LiFe(HPO3)2 [I-42d, No. 122] / r²SCAN+U / ⟨q_Bader⟩(Li): 0.91 e / ⟨q_Bader⟩(Fe): 2.06 e / ⟨q_Bader⟩(H): -0.57 e / ⟨q_Bader⟩(P): 3.67 e / ⟨q_Bader⟩(O): -1.53 e
HgReO4Cl [C2/m, No. 12] / r²SCAN+rVV10 / ⟨q_Bader⟩(Hg): 1.13 e / ⟨q_Bader⟩(Re): 2.96 e / ⟨q_Bader⟩(O): -0.92 e / ⟨q_Bader⟩(Cl): -0.43 e
niobium(IV) oxide [P2_1/c, No. 14] / r2SCAN meta-GGA / ⟨q_Bader⟩(Nb): 2.50 e / ⟨q_Bader⟩(O): -1.25 e
Nd3Si2O8Cl [C2/c, No. 15] / r2SCAN meta-GGA / ⟨q_Bader⟩(Nd): 2.29 e / ⟨q_Bader⟩(Si): 3.30 e / ⟨q_Bader⟩(O): -1.59 e / ⟨q_Bader⟩(Cl): -0.75 e